First-principles data

Ag1 O12 Pd7 (space group P2/m) | r2SCAN (remark: the magnetic order is undecided) | total magnetic moment per formula unit 0.12 μB
F6 Rb3 Y1 (space group Ia3̄) | r2SCAN+rVV10 | net moment 0.00 μB/formula unit
As2 Mn1 O6 (space group P3̄1m) | r2SCAN+U+rVV10 | magnetic moment 0.00 μB per formula unit
Ga2UO6 (space group P-31m) | r2SCAN+U | total spin moment per formula unit 0.00 μB
Ge1 La12 Si6 (space group Im3̄) | r2SCAN | magnetic moment 0.00 μB per formula unit
C54 TiGe₂ | LDA | net magnetisation per formula unit 0.00 Bohr magnetons
As2 Te1 Y3 (space group Immm) | r2SCAN+rVV10 | net magnetic moment 0.00 μB per formula unit
Be2 Cr1 F2 O4 (space group P31m) | r2SCAN+rVV10 | total magnetic moment 0.00 μB/formula unit
C18H16CoN14O2 (space group P-1) | r2SCAN+rVV10 | magnetic moment 3.00 μB/formula unit
Pd7Se4 (space group P21212) | r2SCAN+rVV10 | magnetic moment per formula unit 0.00 μB
Sr4CaO5 (space group P63/mmc) | r2SCAN | total spin moment per formula unit 0.00 μB
Li1 O5 P1 V1 (space group Aem2) | r2SCAN (remark: another spin order may be lower) | magnetic moment 1.00 μB per formula unit
Al2 Mn1 Si1 (space group P6₃/mmc) | r2SCAN | magnetic moment 0.00 μB per formula unit
Cl5 H4 K1 (space group I4₁/a) | r2SCAN | net magnetisation 0.00 μB per formula unit
Al2 O6 Sr1 U1 (space group Pmn2₁) | r2SCAN (remark: the magnetic order is undecided) | total magnetic moment 2.0 μB per formula unit
Mg4 Y5 Zn1 (space group P4/mmm) | r2SCAN | magnetic moment per formula unit 0.51 μB